Formula & Symmetry & Case & Functional & Result & observed \\
\hline
Li$_{5}$TaO$_{5}$ & I$\bar{4}$, #82 & - & PBEsol, quasi-harmonic to first order, at constant pressure, with the electrons' part, if any & constant-pressure heat capacity at 300 K calculated with PBEsol 214 J/(mol K) & - \\
InBNP & R3m, #160 & - & PET-OMAD-S (machine-learned potential) & entropy S at T = 298.15 K 68.48 J/(mol K) & - \\
CsHf$_{2}$Se$_{6}$ & Immm, #71 & - & PBEsol, harmonic & top-to-bottom frequency ratio of the lowest-lying gap in the PBEsol phonon spectrum (1 when there is no gap) 1.03; harmonic ZPVE at the GGA-PBEsol level 24.5 meV per atom; vibrational entropy at 298 K (PBEsol) 354.6 J/(mol K); PBEsol harmonic phonon heat capacity C$_{V}$ at 298 K 216.0 J/(mol K) & - \\
Ca$_{2}$MgCd$_{3}$ & P6$_{3}$/mmc, #194 & - & a learned potential, harmonic, on a structure that the potential relaxed and DFT didn't & upper-to-lower edge frequency ratio of the lowest phonon band gap (machine-learning potential, 1 if no gap) 1.12; zero-point energy from a machine-learned potential 21.8 meV per atom; vibrational entropy at 298 K from a machine-learning potential 253.2 J/(mol K) & - \\
CsCaAlF6 & F-43m & - & PET-MAD, harmonic (on a structure that the potential relaxed and DFT didn't) & upper-to-lower edge frequency ratio of the lowest phonon band gap (machine-learning potential, 1 if no gap) 1.1; zero-point energy from a machine-learned potential 51.2 meV per atom; vibrational entropy at 298 K from a machine-learning potential 215.1 J/(mol K); constant-volume heat capacity C$_{V}$ at 298 K (MLIP, harmonic approximation) 189.9 J/(mol K) & - \\
YRu & Pm-3m & - & a learned potential, harmonic, on a structure that the potential relaxed and DFT didn't & upper-to-lower edge frequency ratio of the lowest phonon band gap (machine-learning potential, 1 if no gap) 1; zero-point energy from a machine-learned potential 25.9 meV per atom; vibrational entropy at 298 K from a machine-learning potential 73.0 J/(mol K) & - \\
Mg$_{5}$B$_{6}$O$_{14}$ & P$\bar{1}$, #2 & - & r2SCAN, quasi-harmonic to first order, at constant pressure, with the electrons' part, if any & r2SCAN isobaric heat capacity at 300 K 370 J/(mol K) & - \\
B1 ScSe & - & - & PET-OMAD-S (machine-learned potential) & linear CTE α$_{avg}$ (300 K) 9.771 ×10⁻⁶ K⁻¹; mean Gruneisen parameter ⟨γ⟩ (300 K) 1.412; heat capacity at constant pressure (300 K) 47.54 J/(mol K); entropy S at T = 298.15 K 65.24 J/(mol K) & - \\
rock-salt KBr & Fm-3m & at 6 GPa & PET-OMAD-S (machine-learned potential) & linear CTE α$_{avg}$ (300 K) 11.29 ×10⁻⁶ K⁻¹; mean Gruneisen parameter ⟨γ⟩ (300 K) 1.028; heat capacity at constant pressure (300 K) 48.60 J/(mol K); entropy S at T = 298.15 K 81.94 J/(mol K) & KBr (B1, Fm-3m) at ambient pressure: standard entropy = 96.41 J/(mol K) (298 K); KBr (Fm-3m) at ambient pressure: linear thermal expansion coefficient = 43 10⁻⁶/K (293 to 333 K), heat capacity = 12.82 cal/(mol K) (298 K); KBr (NaCl structure, Fm-3m) at ambient pressure: Grüneisen parameter = 1.46 (298 K, thermal expansion data) \\
CsCd$_{4}$P$_{3}$ & P4/mmm, #123 & temperature: 300 & self-consistent phonons (a learned potential corrected by PBEsol, on DFT's structure as the potential relaxed it when warm) & vibrational free energy at 300 K (SCPH, PBEsol-corrected ML potential) -50.3 meV per atom; vibrational entropy at 300 K by SCPH in a potential corrected to PBEsol 337.6 J/(mol K); dynamical stabilization temperature (SCPH, PBEsol-corrected potential) 0.0 K & - \\
B1 BaO & - & - & PBE & linear CTE α$_{avg}$ (300 K) 17.43 ×10⁻⁶ K⁻¹; mean Gruneisen parameter ⟨γ⟩ (300 K) 2.050; heat capacity at constant pressure (300 K) 48.72 J/(mol K); entropy S at T = 298.15 K 75.06 J/(mol K) & linear thermal expansion coefficient = 12.8 10⁻⁶/K, Grüneisen parameter = 1.631 (rock salt, 298 K), heat capacity = 47.78 J/(mol K), standard entropy = 70.43 J/(mol K) \\
Al$_{4}$SbAs$_{3}$ & P$\bar{4}$3m, #215 & - & PET-OMAD-S (machine-learned potential) & linear CTE α$_{avg}$ (300 K) 3.487 ×10⁻⁶ K⁻¹; mean Gruneisen parameter ⟨γ⟩ (300 K) 0.426; heat capacity at constant pressure (300 K) 178.96 J/(mol K); entropy S at T = 298.15 K 235.44 J/(mol K) & - \\